SrGaBO4 [I-4]; r2SCAN; ΔEf: -2.6 eV per atom
AgMn4O8 [I4/m, #87]; r2SCAN+U; average volume per atom: 11 Å3/atom
CaPtGe [Pnma, #62]; r2SCAN; theoretical density: 8.69 g cm⁻³; ΔE vs. competing phases: -19 meV atom⁻¹; cohesive energy (E_coh): 4.86 eV per atom; density of states at the Fermi level: 0.41 per eV per atom
spinel-type Fe2AlO4, transition: Curie; PBE force theorem; θCW (magnetic force theorem): -91 K
Li2CuMnBr6 [P1, #1]; r2SCAN+U; calculated minimum direct band gap: 0.55 eV
Ir2CS [P63/mmc, #194]; PBE; density of electronic states g(E) within roughly 0.2 eV on either side of the Fermi level: 0.537 states/eV per atom
ScGa3C3 [P63/mmc, #194], neutral H_{i}, 56-atom supercell; r2SCAN; calculated largest eigenvalue gap in the neighborhood of the Fermi level: 0.569 eV; calculated energy gap between occupied and unoccupied states: 0.000 eV
ScMo2GaB4 [P-6m2, #187]; PBEsol with the coupling to phonons; Sommerfeld constant γ: 6.67 mJ/(mol K²)
half-Heusler HfPtGe, +2% (110) biaxial strain; PBEsol on HSE06 bands with spin–orbit coupling; μn (directional avg., T = 300 K): 59.53 cm²/(V s); mean mobility of electrons parallel to the strained plane at T = 300 K: 63.60 cm²/(V s); μn (300 K, normal to strain plane): 51.39 cm²/(V s); orientation-averaged mobility of holes at 300 K: 389.4 cm²/(V s); ⟨μh⟩ in the strained plane (300 K): 248.1 cm²/(V s); mobility of holes along the normal to the strained plane at T = 300 K: 672.0 cm²/(V s)
ZrBeP2 [P3m1, #156]; r2SCAN; ΔEf: -0.8 eV per atom
Na2(BF4)(BH4) [P1, #1], gap: G0W0; the Bethe-Salpeter equation (on r2SCAN's bands, from G0W0's gap); calculated energy of the lowest optically active exciton (with Eg from G0W0): 9.00 eV
Rh3TlSn2 [P6/mmm]; PBEsol with the coupling to phonons; Sommerfeld constant γ: 8.29 mJ/(mol K²)